First-principles data

Q: What does r2SCAN meta-GGA give for NbV4Rh5 (P4/mmm) (+2.4% uniaxial strain along [100])?
A: The DOS within ~0.2 eV of EF is 1.073 states/eV per atom, the energy relative to the unstrained structure is 7.420 meV per atom and the applied uniaxial stress (σ > 0 for tension) is 6.621 GPa.

Task: estimate the r2SCAN meta-GGA result for cubic V6CoAs (Pm-3).
Answer: average spin moment ms per Co site including the moments it induces 2.23 μB

Task: estimate the r2SCAN meta-GGA result for rhombohedral K2Pt(IO3)6 (R-3).
Answer: magnitude of the I quadrupole coupling constant 923 MHz and position of the highest-frequency peak in the iodine NQR spectrum 271 MHz

Q: What does r2SCAN meta-GGA give for RbGaPH (P63mc)?
A: The volume per atom is 21.5 A^3/atom.

Task: estimate the r2SCAN0 result for Bi2Mo2O9 (P21/c).
Answer: clamped-ion dielectric permittivity ε(∞) 4.40

Task: estimate the r2SCAN meta-GGA result for trigonal Fe7Ni2 (P-3m1).
Answer: a* − b* -3.5

Task: estimate the DFT (PBEsol) result for tetragonal BaPtGa3 (I4mm).
Answer: compression modulus 73 GPa

Q: What does r2SCAN+rVV10 give for a-Te0.45Se0.38Ge0.17 (remark: a learned potential made the glass)?
A: The isochoric specific heat capacity from harmonic phonons at 100 K is 0.188 J g⁻¹ K⁻¹, the isochoric specific heat capacity from harmonic phonons at 150 K is 0.216 J g⁻¹ K⁻¹, the isochoric specific heat capacity from harmonic phonons at 200 K is 0.229 J g⁻¹ K⁻¹, the isochoric specific heat capacity from harmonic phonons at 250 K is 0.236 J g⁻¹ K⁻¹, the isochoric specific heat capacity from harmonic phonons at room temperature is 0.240 J g⁻¹ K⁻¹ and the isochoric specific heat capacity from harmonic phonons at 400 K is 0.244 J g⁻¹ K⁻¹.

Task: estimate the MVS result for rhombohedral AuVF6 (R-3) (+3% [0001] uniaxial strain).
Answer: theoretical direct band gap 1.054 eV

Q: What does r2SCAN+rVV10 give for monoclinic K7Fe5S10 (C2/c)?
A: The theoretical lowest direct bandgap is 0.99 eV.

Q: What does r2SCAN meta-GGA give for orthorhombic Ni5Pt7 (Cmmm)?
A: The 3d-projected local density of states at the Fermi level per eV per nickel atom is 1.17 and the 5d-projected local density of states at the Fermi level per eV per platinum atom is 0.71.

Task: estimate the r2SCAN meta-GGA result for monoclinic La2Y3In4 (P2_1/c).
Answer: number of electrons in occupied 5d states per La atom 2.0, occupied La 5d band center relative to the Fermi level -1.24 eV, number of electrons in occupied 4f states per La atom 0.1, occupied La 4f band center relative to the Fermi level -0.72 eV, number of electrons in occupied 4d states per Y atom 1.8 and occupied Y 4d band center relative to the Fermi level -1.31 eV